Computed values

| formula | theory | remark | result |
|---|---|---|---|
| Fm-3m silver(110)/C2/c niobium pentoxide (001) stack, lattice match 4 | r2SCAN+rVV10 with HSE06 band edges | this method failed a lab check: a barrier's change between two metals on one substrate | Schottky barrier height for electrons 0.273 eV; Schottky barrier height for holes 3.83 eV |
| Nb(110) on SiO2(0001) (quartz structure) | r2SCAN+rVV10 with HSE06 band edges | - | Schottky barrier height for electrons 2.19 eV |
| Tl on InGaAs2(110) | r2SCAN with HSE06 band edges | this method failed a lab check: a barrier's change between two contacts on one III–V crystal; this method failed a lab check: a barrier's change between two nitrides or other such compounds on Si or Ge | Schottky barrier height for electrons 0.12 eV; Schottky barrier height for holes 0.40 eV |
| magnesium diboride/β-Ga2O3(001) metal-semiconductor junction | r2SCAN with HSE06 band edges | this method failed its lab check | Schottky barrier height for electrons -0.14 eV; Schottky barrier height for holes 4.32 eV |